[DFT (r2SCAN)] CaLu₂CF₄ in #166: weighted surface energy of the Wulff shape = 0.58 J/m^2, relative area of the most exposed facet family in the Wulff construction = 52 %, equilibrium morphology flatness = 2.38, elongation of the equilibrium morphology = 1, equilibrium morphology sphericity = 0.75, formation energy at a particle size of 5 nm = -3.160 eV per atom
[DFT (r2SCAN)] layered LiCrO₂ in #166: weighted surface energy of the Wulff shape = 1.25 J/m^2, relative area of the most exposed facet family in the Wulff construction = 77 %, equilibrium morphology flatness = 1.32, elongation of the equilibrium morphology = 1, equilibrium morphology sphericity = 0.84, formation energy at a particle size of 5 nm = -2.332 eV per atom
[DFT (r2SCAN)] UAsTe in #129, face: (0 0 1): weighted surface energy of the Wulff shape = 0.40 J/m^2, relative area of the most exposed facet family in the Wulff construction = 57 %, equilibrium morphology flatness = 3.15, elongation of the equilibrium morphology = 1, {001} Wulff area fraction = 57 %
[DFT (r2SCAN)] Zr2CoNi in Fm-3m: weighted surface energy of the Wulff shape = 1.78 J/m^2, equilibrium morphology flatness = 1, elongation of the equilibrium morphology = 1, equilibrium morphology sphericity = 0.94, formation energy at a particle size of 5 nm = -0.067 eV per atom